Formula	Symmetry	Theory	Result
RbMoO(PO4)Cl	P4/nmm	r²SCAN+U	O 2p electron count per atom (filled states) 4.9; normalized first moment of the occupied O 2p projected density of states about the VBM -3.98 eV; Cl 3p electron count per atom (filled states) 5.7; normalized first moment of the occupied Cl 3p projected density of states about the VBM -1.66 eV
C30H30N6O4	P-1	r²SCAN+rVV10	C 2p electron count per atom (filled states) 2.7; normalized first moment of the occupied C 2p projected density of states about the VBM -5.91 eV; H 1s electron count per atom (filled states) 0.7; normalized first moment of the occupied H 1s projected density of states about the VBM -6.40 eV; O 2p electron count per atom (filled states) 4.6; normalized first moment of the occupied O 2p projected density of states about the VBM -4.62 eV
Sc4SnBiTe2	P2/m	r²SCAN+rVV10	Te 5p electron count per atom (filled states) 4.7; occupied Te 5p band center relative to the Fermi level -4.27 eV
UIr2Ge2	P4/nmm	r2SCAN	U 6d electron count per atom (filled states) 2.6; occupied U 6d band center relative to the Fermi level -3.22 eV; U 5f electron count per atom (filled states) 3.0; occupied U 5f band center relative to the Fermi level -0.58 eV; Ir 5d electron count per atom (filled states) 8.0; occupied Ir 5d band center relative to the Fermi level -3.21 eV
La2CoCuC	P4/mmm	r2SCAN	La 5d electron count per atom (filled states) 2.2; occupied La 5d band center relative to the Fermi level -2.14 eV; La 4f electron count per atom (filled states) 0.2; occupied La 4f band center relative to the Fermi level -1.83 eV; Co 3d electron count per atom (filled states) 7.7; occupied Co 3d band center relative to the Fermi level -2.20 eV
GdNpRu2	P4/mmm	r2SCAN	Np 5f electron count per atom (filled states) 4.0; occupied Np 5f band center relative to the Fermi level -1.21 eV; Ru 4d electron count per atom (filled states) 7.2; occupied Ru 4d band center relative to the Fermi level -2.30 eV
Y2Al3Ge2	C2/m	r2SCAN	Y 4d electron count per atom (filled states) 2.3; occupied Y 4d band center relative to the Fermi level -2.40 eV; Al 3p electron count per atom (filled states) 2.0; occupied Al 3p band center relative to the Fermi level -3.65 eV; Ge 4s electron count per atom (filled states) 1.3; occupied Ge 4s band center relative to the Fermi level -9.07 eV
YMn6Ge6	Immm	r2SCAN	Ge 4p electron count per atom (filled states) 2.9; occupied Ge 4p band center relative to the Fermi level -3.59 eV
Ta3SeI7	P6_3mc	r²SCAN+rVV10	Ta 5d electron count per atom (filled states) 4.0; normalized first moment of the occupied Ta 5d projected density of states about the VBM -2.25 eV; Se 4p electron count per atom (filled states) 4.3; normalized first moment of the occupied Se 4p projected density of states about the VBM -3.14 eV; I 5p electron count per atom (filled states) 5.1; normalized first moment of the occupied I 5p projected density of states about the VBM -3.13 eV
V6AlP	Pm-3	r2SCAN	V 3d electron count per atom (filled states) 4.0; occupied V 3d band center relative to the Fermi level -1.49 eV; Al 3p electron count per atom (filled states) 2.6; occupied Al 3p band center relative to the Fermi level -2.57 eV; P 3p electron count per atom (filled states) 3.8; occupied P 3p band center relative to the Fermi level -4.77 eV
Sr2ZnMoN4	Pmmn	r2SCAN	Zn 3d electron count per atom (filled states) 9.9; normalized first moment of the occupied Zn 3d projected density of states about the VBM -5.94 eV; Mo 4d electron count per atom (filled states) 3.9; normalized first moment of the occupied Mo 4d projected density of states about the VBM -3.55 eV; N 2p electron count per atom (filled states) 4.4; normalized first moment of the occupied N 2p projected density of states about the VBM -2.10 eV
Pb2YNpO6	P21/c	r²SCAN+U	Np 6d electron count per atom (filled states) 1.6; normalized first moment of the occupied Np 6d projected density of states about the VBM -4.11 eV; Np 5f electron count per atom (filled states) 3.6; normalized first moment of the occupied Np 5f projected density of states about the VBM -1.52 eV; O 2p electron count per atom (filled states) 4.8; normalized first moment of the occupied O 2p projected density of states about the VBM -2.82 eV
RbKFe2Se4	C2	r²SCAN+rVV10	Rb 4p electron count per atom (filled states) 6.0; normalized first moment of the occupied Rb 4p projected density of states about the VBM -10.79 eV; K 3p electron count per atom (filled states) 6.0; normalized first moment of the occupied K 3p projected density of states about the VBM -13.92 eV; Fe 3d electron count per atom (filled states) 6.3; normalized first moment of the occupied Fe 3d projected density of states about the VBM -3.68 eV
C6H4N2O6	P2_1/c	r²SCAN+rVV10	C 2p electron count per atom (filled states) 2.5; normalized first moment of the occupied C 2p projected density of states about the VBM -5.01 eV; H 1s electron count per atom (filled states) 0.5; normalized first moment of the occupied H 1s projected density of states about the VBM -6.56 eV; O 2p electron count per atom (filled states) 4.4; normalized first moment of the occupied O 2p projected density of states about the VBM -3.87 eV
MgNiCo5O12	P1	r²SCAN+U+rVV10	Ni 3d electron count per atom (filled states) 8.0; normalized first moment of the occupied Ni 3d projected density of states about the VBM -3.70 eV; Co 3d electron count per atom (filled states) 7.0; normalized first moment of the occupied Co 3d projected density of states about the VBM -2.90 eV; O 2p electron count per atom (filled states) 4.9; normalized first moment of the occupied O 2p projected density of states about the VBM -3.22 eV
ScMg2Zr2	I4/mmm	r2SCAN	Sc 3d electron count per atom (filled states) 1.8; occupied Sc 3d band center relative to the Fermi level -0.94 eV; Zr 4d electron count per atom (filled states) 3.4; occupied Zr 4d band center relative to the Fermi level -1.10 eV
Ti3V3Au2	Pmm2	r2SCAN	Ti 3d electron count per atom (filled states) 3.0; occupied Ti 3d band center relative to the Fermi level -1.41 eV; V 3d electron count per atom (filled states) 4.0; occupied V 3d band center relative to the Fermi level -1.28 eV; Au 5d electron count per atom (filled states) 9.4; occupied Au 5d band center relative to the Fermi level -5.69 eV
Sr2MgZn2Sn2(PO4)4	P1	r2SCAN	P 3p electron count per atom (filled states) 1.0; normalized first moment of the occupied P 3p projected density of states about the VBM -6.87 eV; O 2p electron count per atom (filled states) 5.1; normalized first moment of the occupied O 2p projected density of states about the VBM -4.66 eV
Cr5Rh6Pd	Immm	r2SCAN	Cr 3d electron count per atom (filled states) 4.9; occupied Cr 3d band center relative to the Fermi level -1.96 eV; Rh 4d electron count per atom (filled states) 8.3; occupied Rh 4d band center relative to the Fermi level -2.77 eV; Pd 4d electron count per atom (filled states) 9.2; occupied Pd 4d band center relative to the Fermi level -3.57 eV
SrIrGa4	Pmma	r2SCAN	Ir 5d electron count per atom (filled states) 8.1; occupied Ir 5d band center relative to the Fermi level -3.21 eV; Ga 4s electron count per atom (filled states) 1.2; occupied Ga 4s band center relative to the Fermi level -6.26 eV; Ga 4p electron count per atom (filled states) 2.2; occupied Ga 4p band center relative to the Fermi level -3.26 eV
Rb4Ni3F10	I4/mmm	r²SCAN+U	Rb 4p electron count per atom (filled states) 6.0; normalized first moment of the occupied Rb 4p projected density of states about the VBM -7.54 eV; Ni 3d electron count per atom (filled states) 8.1; normalized first moment of the occupied Ni 3d projected density of states about the VBM -1.51 eV; F 2p electron count per atom (filled states) 5.8; normalized first moment of the occupied F 2p projected density of states about the VBM -2.13 eV
C34H22N4O8	P-1	r²SCAN+rVV10	C 2p electron count per atom (filled states) 2.6; normalized first moment of the occupied C 2p projected density of states about the VBM -5.15 eV; H 1s electron count per atom (filled states) 0.6; normalized first moment of the occupied H 1s projected density of states about the VBM -6.25 eV; O 2p electron count per atom (filled states) 4.7; normalized first moment of the occupied O 2p projected density of states about the VBM -3.27 eV
ThZr2Sn	Cmcm	r2SCAN	Th 6d electron count per atom (filled states) 2.9; occupied Th 6d band center relative to the Fermi level -1.45 eV; Th 5f electron count per atom (filled states) 0.3; occupied Th 5f band center relative to the Fermi level -1.20 eV; Zr 4d electron count per atom (filled states) 3.0; occupied Zr 4d band center relative to the Fermi level -1.28 eV
Ca2PaNpO8	P2/m	r2SCAN	Pa 6d electron count per atom (filled states) 1.5; normalized first moment of the occupied Pa 6d projected density of states about the VBM -3.16 eV; Pa 5f electron count per atom (filled states) 1.5; normalized first moment of the occupied Pa 5f projected density of states about the VBM -1.57 eV; Np 6d electron count per atom (filled states) 1.6; normalized first moment of the occupied Np 6d projected density of states about the VBM -3.94 eV
Pd5Pt2Ag2	P-1	r2SCAN	Pd 4d electron count per atom (filled states) 9.3; occupied Pd 4d band center relative to the Fermi level -2.33 eV; Pt 5d electron count per atom (filled states) 9.0; occupied Pt 5d band center relative to the Fermi level -2.87 eV; Ag 4d electron count per atom (filled states) 9.8; occupied Ag 4d band center relative to the Fermi level -4.21 eV
Cr2Pd3Pt3	Pmmm	r2SCAN	Cr 3d electron count per atom (filled states) 4.8; occupied Cr 3d band center relative to the Fermi level -2.06 eV; Pd 4d electron count per atom (filled states) 9.3; occupied Pd 4d band center relative to the Fermi level -3.05 eV; Pt 5d electron count per atom (filled states) 9.0; occupied Pt 5d band center relative to the Fermi level -3.35 eV
SrLaAuTeSe2	Cmcm	r²SCAN+rVV10	La 5d electron count per atom (filled states) 1.9; La 4f electron count per atom (filled states) 0.2; normalized first moment of the occupied La 4f projected density of states about the VBM -1.47 eV; Au 5d electron count per atom (filled states) 9.7; normalized first moment of the occupied Au 5d projected density of states about the VBM -4.08 eV; Te 5s electron count per atom (filled states) 1.8
Ag2Zn3	R-3m	r2SCAN	Ag 4d electron count per atom (filled states) 9.9; occupied Ag 4d band center relative to the Fermi level -5.36 eV; Zn 3d electron count per atom (filled states) 10; occupied Zn 3d band center relative to the Fermi level -7.80 eV
Sc2Hf3Al	Cmmm	r2SCAN	Sc 3d electron count per atom (filled states) 1.8; occupied Sc 3d band center relative to the Fermi level -1.21 eV; Hf 5d electron count per atom (filled states) 3.1; occupied Hf 5d band center relative to the Fermi level -1.32 eV; Al 3p electron count per atom (filled states) 2.6; occupied Al 3p band center relative to the Fermi level -2.21 eV
AgGaP2O7	P21/c	r2SCAN	Ag 4d electron count per atom (filled states) 10; normalized first moment of the occupied Ag 4d projected density of states about the VBM -0.77 eV; Ga 4s electron count per atom (filled states) 0.5; normalized first moment of the occupied Ga 4s projected density of states about the VBM -8.23 eV; Ga 4p electron count per atom (filled states) 0.8; normalized first moment of the occupied Ga 4p projected density of states about the VBM -6.01 eV
Ra2LaPtO6	Fm-3m	r2SCAN	O 2p electron count per atom (filled states) 5.0; occupied O 2p band center relative to the Fermi level -2.42 eV
Cs2ZnCrS4	Fddd	r²SCAN+rVV10	Cs 5p electron count per atom (filled states) 6.0; normalized first moment of the occupied Cs 5p projected density of states about the VBM -8.18 eV; Zn 3d electron count per atom (filled states) 10; normalized first moment of the occupied Zn 3d projected density of states about the VBM -6.59 eV; Cr 3d electron count per atom (filled states) 4.8; normalized first moment of the occupied Cr 3d projected density of states about the VBM -2.53 eV